First-principles data

Q: What does DFT (r2SCAN) give for TaZn2 (space group Fd-3m)?
A: The net moment per formula unit is 0.00 μB.

Q: What does DFT (r2SCAN) give for CuTi3S6 (space group R-3)?
A: The total spin moment is 0.00 μB/formula unit.